DFT results

Q: What does PET-OMat-S (machine-learned potential) give for Ru4CoPtAl6 (P4/mmm)?
A: The elastic constant C44 is 108.2 GPa, the ν_VRH is 0.283, the polycrystalline longitudinal sound velocity is 6.099 km s⁻¹, the polycrystalline shear wave velocity is 3.355 km s⁻¹ and the elastic Debye temperature θ_D is 468.3 K.